Computed values

Q: What does r2SCAN give for niobium nickel antimonide (NbNiSb) [Pnma]?
A: The DOS at the Fermi level is 0.12 per eV per atom.

Task: estimate the r2SCAN result for the La-Sc-Zn-Ga compound LaScZn8Ga4 [C2/m].
Answer: formation energy from the elements -0.29 eV atom⁻¹

Q: What does r²SCAN+rVV10 give for bismuth indium selenide (BiIn2Se4) [I4/m]?
A: The magnitude of e²qQ/h at the In site is 92.5 MHz, the highest In NQR frequency is 15.4 MHz, the EFG tensor eigenvalue V_zz for Se is -11.6 ×10²¹ V/m² and the EFG asymmetry parameter η at the Se site is 0.48.

Task: estimate the HSE06 + spin-orbit coupling result for holes in Cd3Te2S [P3m1].
Answer: (S²σ/τ)_max at T = 300 K 3.9 ×10¹⁰ W/(m K² s), (S²σ/τ)_max at T = 600 K 10 ×10¹⁰ W/(m K² s) and (S²σ/τ)_max at T = 900 K 19 ×10¹⁰ W/(m K² s)

Q: What does r2SCAN give for FeCo3Au3 [Cm] (+3% uniaxial strain along [100], other dimensions held)?
A: The net spin moment is 1.28 μB per atom.

Task: estimate the r2SCAN result for HfTaCu2Ge4 [P4mm].
Answer: unscreened free-electron (Drude) plasma energy 3.48 eV, minimum principal-axis bare plasma energy ħω_p,min 1.89 eV, lowest-energy plasmon 18.76 eV, percentage of solar radiation absorbed by an opaque slab 43 %, visible light transmittance of a 10 nm film 17 % and spectral extent of optical hyperbolicity 0.09 eV

Q: What does mBEEF give for VLuYAsO8 [I-4m2]?
A: The volume per atom is 13.1 Å3/atom.

Task: estimate the r²SCAN + spin-orbit coupling result for holes in GeSb2Te4 [R3m] (remark: The undoped crystal's own electrons and holes change the coefficient by 10 μV/K or more up to 10¹⁹ per cm³ at 300 K, up to 10²⁰ at 600 K and up to 10²⁰ at 900 K, and the second set's often at heavier doping and lower temperature too. Those values hang on the overlap, and on giving electrons and holes the same relaxation time. r2SCAN can close a real gap. HSE06 gives these bands no gap).
Answer: peak τ-scaled power factor σS²/τ at 600 K under the constraint abs(S) ≥ 100 μV K⁻¹ 18 ×10¹⁰ W/(m K² s)

Task: estimate the r2SCAN result for WNi12In3 [P4/mmm].
Answer: net spin moment 0.07 μB per atom

Q: What does r2SCAN give for FeRh4CuAl2 [P4/mmm] (remark: metallic, and in good metals electrons carry most of the heat)?
A: The Pugh's ductility index (B/G) is 2.17, the longitudinal wave speed c_L is 6.12 km/s, the transverse wave speed c_T is 3.27 km/s, the mean acoustic wave velocity is 3.66 km/s, the θ_Debye is 462 K and the glass limit of κ_lat is 1.3 W m⁻¹ K⁻¹.

Q: What does r²SCAN+rVV10 with HSE06 band edges give for the CuBS2(103)/SnO2(101) heterojunction?
A: The valence band lineup (film measured from the substrate) is 1.92 eV and the conduction band lineup (film measured from the substrate) is 1.81 eV.

Task: estimate the HSE06 result for the Ca-Pd compound CaPd2 [Imma].
Answer: formation energy from the elements -0.63 eV atom⁻¹

Task: estimate the r2SCAN result for the Y-Mg-In compound YMg3In2 [C2/m].
Answer: elastic stiffness C11 97.1 GPa, elastic stiffness C12 35.4 GPa, elastic stiffness C13 21.1 GPa, elastic stiffness C22 93.9 GPa, elastic stiffness C23 32.9 GPa and elastic stiffness C33 83.7 GPa

Q: What does HSE06 give for Ga6Ge38Se23S33 glass (at.%) (remark: a learned potential made the glass)?
A: The calculated energy gap excluding band tails is 2.251 eV.

Q: What does r2SCAN give for a dilute solid solution of calcium in Ni4GeSi3 [P2_1/m] (remark: it replaces Si)?
A: The solution energy E_sol at solute saturation is 2.51 eV and the ΔV on adding the solute is 11.6 Å³ per solute atom.

Task: estimate the PBEsol result for a (110)-oriented surface of copper bismuth oxide (CuBi3O6) [P2/m] (film 6.3 angstroms in thickness).
Answer: surface ionization potential (IP) 5.23 eV